## Sr2VO4 in Pna21
r²SCAN+U results
volume of the conventional unit cell: 825.4 Å³
number of atoms in the cell: 56

## Na₂BeF₄ in Fd3̄m, No. 227
r²SCAN results
unit cell volume: 603.1 Å³
number of formula units Z: 8